{"formula": "KCm(NH2)4", "sg": "C2/c, No. 15", "xc": "r2SCAN meta-GGA", "E_f [eV per atom]": -0.56}
{"formula": "CsNa2PS4", "sg": "I-42m, No. 121", "xc": "r2SCAN+rVV10 shifted to the HSE06 gap", "n∞": 1.93, "optical permittivity ε_opt": 3.71, "589 nm refractive index": 1.98, "long-wavelength birefringence": 0.012, "refractive-index anisotropy at 589 nm": 0.012, "Abbe's number": 25}
{"formula": "Ba9SnO10", "sg": "P2_1, No. 4", "xc": "DFT (PBEsol)", "shear modulus μ [GPa]": 29, "Young's modulus of elasticity [GPa]": 75}
{"formula": "SrAl4O7", "sg": "C2/c, No. 15", "case": "(110)-oriented surface, terminated by AlO over O, from the bulk band edges", "xc": "HSE06 hybrid DFT", "E_vac − E_CBM [eV]": 1.24}